Computed values

La3IrAg (Pnma); r2SCAN; DOS at the Fermi level: 0.84 per eV per atom
YSc2In3Se6 (C2/m); r2SCAN + SOC; valence-band spin splitting: 0.00 meV; linear-in-k valence-band spin-splitting parameter: 0.00 eV Å; conduction-band spin splitting: 0.00 meV; spin-splitting strength α in the conduction band: 0.00 eV Å
ordered TiW0.5Mo0.5S4 (Imm2), neutral V_S (site 1 of 4), 24-atom cell; rVV10 (remark: doubtful: the average over energy may be far from the value at the Fermi level itself, and can even change the other way); average DOS within approximately ±0.4 eV of the Fermi level: 0.406 states/eV per atom
Ni20Zn3B6 (Fm-3m); r2SCAN; 3d-projected local density of states at the Fermi level per eV per nickel atom: 0.53; 3d-projected local density of states at the Fermi level per eV per zinc atom: 0.015; 2p-projected local density of states at the Fermi level per eV per boron atom: 0.16
MnFe2Zn (P4/mmm); r2SCAN; crystallographic density Dx: 7.45 g/cm3
SmHoS2Br2 (Pmm2); HSE06 (remark: 4f levels left out); calculated Eg (monolayer): 3.84 eV
BaHf(AsO4)2 (C2/m), n-type conduction; r2SCAN + SOC; thermopower at 900 K for a doping level of 1e+18 cm⁻³: -680 μV/K; thermopower at 900 K for a doping level of 1e+19 cm⁻³: -482 μV/K; thermopower at 900 K for a doping level of 1e+20 cm⁻³: -285 μV/K; thermopower at 900 K for a doping level of 1e+21 cm⁻³: -100 μV/K
Sc4TaN5 (Immm); PBEsol; resistivity of a square wire of width 8 nm at 300 K: 28.0 μΩ·cm
V2MoTe6 (C2/m); r2SCAN+rVV10; unsigned quadrupole coupling constant (QCC) of Mo: 3.21 MHz; Mo NQR frequency ν_NQR (highest line): 0.856 MHz
Hg2As3Br (C2/c); r2SCAN+rVV10; phonon free energy at 50 K: 21 meV atom⁻¹; phonon free energy at 100 K: 13 meV atom⁻¹; phonon free energy at 200 K: -16 meV atom⁻¹; phonon free energy at 298 K: -57 meV atom⁻¹; phonon free energy at 600 K: -226 meV atom⁻¹; phonon free energy at 1000 K: -509 meV atom⁻¹
Ba5GaIr2O11 (Pnma); r2SCAN; electron mass parallel to the b-axis: 37 m0; electron effective mass along c: 48 m0
SrAu2Te2 (I41/amd); r2SCAN+rVV10; electron density-of-states effective mass: 0.57 m0; 300 K effective density of conduction-band states NC: 1.1e+19 cm^-3; energy separation between the two lowest conduction bands: 0.00 eV; hole eff. mass: 0.58 m0; density-of-states mass md* for holes: 0.92 m0; effective density of states in the valence band at 300 K: 2.2e+19 cm^-3